Within the study of doping limits (r²SCAN, against HSE06's band edges), SrLa2Ta2N6 (space group I4/mmm) is found to have an n-type doping limit below the CBM of 0.124 eV and a p-type dopability limit above the valence band edge of 1.09 eV. a-Al0.75La0.2Si0.05O1.525 was studied in DFT-r2SCAN (remark: a learned potential made the glass), where its ΔE_form equals -3.253 eV atom⁻¹.